| formula | method | remark | result |
|---|---|---|---|
| silicon-boron-carbon-hydrogen glass (35 at.% Si, 11 at.% B, 46 at.% C and 8 at.% H, ρ = 2.698 g/cm³) | r2SCAN+rVV10 | a learned potential made the glass | Young's modulus 289 GPa; bond length averaged over all bonds 1.867 Å; formation energy 0.113 eV per atom; pressure P -3.9 GPa |
| B0.54N0.46 glass (ρ = 2.927 g/cm³) | r2SCAN+rVV10 | a learned potential made the glass | Young's modulus 436 GPa; CN_avg 3.65; bond length averaged over all bonds 1.541 Å; formation energy -0.805 eV per atom; pressure P 8.2 GPa |